Calculated properties

With r2SCAN+rVV10, we obtain for the (110) MoV surface (Pm-3m) (10.7-Å-thick slab) a work function of 4.74 eV.
Calculations on the (01-12) Y8P3Te4S surface (R-3m) (terminated by 2 Y over PTe2S) with r2SCAN+rVV10 yield a work function of 2.83 eV.
Calculations on the (102) MnZnCu2Te4 surface (I-42m) with r²SCAN yield a work function of 5.47 eV.
Calculations on the (110) tetragonal triiron boride surface (I-4) with r²SCAN yield a work function of 4.23 eV.
Calculations on a sheet of PbSnSe2 (two layers, turned 180°, Pb over a deeper Se) with LDA (remark: doubtful) yield a work function of 5.50 eV.
With r²SCAN, we obtain for the (100) CuNi3 surface (C2/m) (terminated by NiCu over 2 Ni) a work function of 4.81 eV.
Calculations on the (010) surface of SrAg2GaSn (Imm2) (4.5 Å film) with BLYP yield a work function of 2.89 eV.
With r²SCAN, we obtain for the (110) Os4NdP12 surface (Im-3) (terminated by 2 P over Os2P2) a work function of 4.85 eV.
With PBEsol, we obtain for the (11-20) NiCoFeMn surface (P3m1) (7.3-Å-thick slab) (remark: doubtful: the cells may differ in a second way, such as a distortion that only some of them made, so their differences needn't come from the stated change) a work function of 4.30 eV.
Calculations on the (0001) Rh4Mg3Sb surface (R-3m) (terminated by half a layer of Rh over Sb) with r²SCAN yield a work function of 4.71 eV.
With r²SCAN, we obtain for the (110) V2CoS4 surface (C2/m) (terminated by S over V) a work function of 5.34 eV.
Calculations on the (201) AlSr2 surface (C2/m) with r²SCAN yield a work function of 2.35 eV.
With r2SCAN+rVV10, we obtain for the (101) In3CuAs2Se2 surface (P-4m2) (terminated by As over In and As) a work function of 5.73 eV.
Calculations on the (110) surface of Rh2ZnGe (P4/mmm) (4.2 Å film) with BEEF-vdW yield a work function of 4.91 eV.
With LDA, we obtain for the (110) surface of Zr2PdAl (P4/mmm) (4.2 Å film) a work function of 3.46 eV.
With r²SCAN, we obtain for a (331)-oriented surface of Cu (copper) a work function of 4.45 eV. Measurements on Cu (Fm-3m) find a work function of 4.65 eV (clean metal electrode).
Calculations on the (01-12) ZnRu4Ti3 surface (R-3m) (terminated by half a layer of Ru over TiZn) with r²SCAN yield a work function of 4.14 eV.
Calculations on the (10-11) Al9Sr5 surface (R-3m) (terminated by Sr over Sr and Al) with r²SCAN yield a work function of 2.39 eV.
Calculations on the (110) ZnPt5 surface (P4/mmm) (9.7-Å-thick slab) with PBEsol yield a work function of 5.56 eV.
Calculations on the (111) L21 TiRu2Ge surface (terminated by half a layer of Ru over Ti) with r²SCAN yield a work function of 3.94 eV.
With PBEsol, we obtain for the (101) surface of HfMoGe (Pnma) a work function of 3.90 eV.
With r²SCAN, we obtain for the (100) surface of Ti4Sn (P21/m) a work function of 4.02 eV.
Calculations on the (11-1) RhMn3As4 surface (P2/m) with r²SCAN yield a work function of 4.78 eV.
With LDA, we obtain for the (110) surface of Zr2Pt2GaBi (I-42d) (4.5 Å film) a work function of 4.12 eV.
Calculations on the (010) Ga3Ag3Ca surface (P21/m) (10.9-Å-thick slab) with PBEsol yield a work function of 3.92 eV.
Calculations on the (101) SnCuSbS4 surface (Imma) (terminated by half a layer of Sb over Cu) with r²SCAN yield a work function of 4.62 eV.
Calculations on the (041) surface of Sr7Pb3N2 (Cmmm) with r²SCAN yield a work function of 2.41 eV.
With r²SCAN, we obtain for the (101) surface of Y4CON2 (I4/mmm) (ending in YO over YN) a work function of 1.54 eV.
Calculations on the (20-1) NbSc2 surface (C2/m) (terminated by Sc over Sc and Nb) with r²SCAN yield a work function of 3.35 eV.
Calculations on the (11-20) PtMg2Sr surface (R3m) (11.5-Å-thick slab) with optB88-vdW yield a work function of 3.29 eV.
Calculations on the (001) Mn2YGe2 surface (I4/mmm) (terminated by half a layer of Y over Ge and 2 Mn) with r²SCAN yield a work function of 3.13 eV.
Calculations on a (010)-oriented surface of RhSi (rhodium silicide) (P21/c) (terminated by RhSi over RhSi) with r²SCAN yield a work function of 4.52 eV.